DFT results

At the LDA level, chalcopyrite CuGaSe2 shows a cell volume V of 335.5 Å³ and a number of formula units Z of 4.
According to r2SCAN+U, Na8ZnMn2O3F8 (Cm) has a cell volume V (44 atoms) of 508.2 Å³.
According to HSE06, cubic Sc6SnSiO2 (No. 225) has a cell volume V of 664.9 Å³ and a number of formula units Z of 4.
At the PBE level, monoclinic Ga5As3Sb2 (No. 8) shows a cell volume V of 525.4 Å³, a number of formula units Z of 2 and a volume per atom of 26.27 Å³.
At the r²SCAN level, tetragonal MnFeAl2 (No. 139) shows a cell volume V (8 atoms) of 106.8 Å³.
According to r²SCAN, cubic Co3Sn7 (No. 229) has a cell volume V of 771.2 Å³ and a number of formula units Z of 4.
According to PBEsol, monoclinic In2Ge2ScGaTe6 (No. 5) has a cell volume V of 658.7 Å³, a number of formula units Z of 2 and a volume per atom of 27.45 Å³.
At the r2SCAN+rVV10 level, orthorhombic BiGaTiS5 (No. 19) shows a cell volume V (32 atoms) of 695.0 Å³.
At the PBE level, KLuF4 (R-3m) shows a cell volume V (hexagonal axes) of 290.3 Å³ and a number of formula units Z of 3.
According to r²SCAN, Sr3Ag4Zn4 (Immm) has a cell volume V of 531.3 Å³ and a number of formula units Z of 2.
At the r²SCAN level, tetragonal IrPtNi4Al6 (No. 107) shows a cell volume V of 301.4 Å³ and a number of formula units Z of 2.
According to PBE, orthorhombic Pd3Sn2 (No. 62) has a cell volume V (Z = 4) of 376.0 Å³ and a volume per atom of 18.80 Å³.
At the r²SCAN level, orthorhombic BaRu2Ge2 (No. 70) shows a cell volume V of 863.6 Å³, a number of formula units Z of 8 and a volume per atom of 21.59 Å³.
According to PBEsol, rhombohedral WC2 (No. 166) has a cell volume V (hexagonal axes, 9 atoms) of 75.90 Å³.
At the PBEsol level, tetragonal FeIr8 (No. 139) shows a cell volume V of 247.1 Å³ and a number of formula units Z of 2.
At the MACE-MPA-0 (machine-learned potential) level, monoclinic RbLaMn4As4 (No. 12) shows a cell volume V of 391.6 Å³ and a number of formula units Z of 2.